Calculated properties

crystal  space group  theory  cell volume (hexagonal axes, Z = 3) [Å³]
rhombohedral VZrCN  R3m  DFT-PBEsol  124.8